Computed values

K(110)/LaAlO3(10−10) by r2SCAN+rVV10 with HSE06 band edges -> Schottky barrier to the conduction band 0.49 eV
MgNiCu2 in P4/mmm, #123 by r²SCAN -> E_f -0.1 eV atom⁻¹
FeSi4As4 in P1 by r²SCAN -> bandgap pressure coefficient α_P 6.4 meV/GPa, theoretical derivative of the band gap with respect to ln V -0.64 eV, theoretical volume deformation potential of the minimum direct band gap -1.06 eV, hydrostatic bulk modulus 99.4 GPa
K2Na2IO6 in C2/m, #12 by r²SCAN -> total spin moment (SOC included) 1.00 μB per formula unit